Computed values

NbLi5O5 [C2/c, no. 15] was studied in r2SCAN meta-GGA, where its K_0 equals 82 GPa.
Within HISS, BeK2RbCsAs2 [R3m, no. 160] is found to have a K_0 of 16 GPa.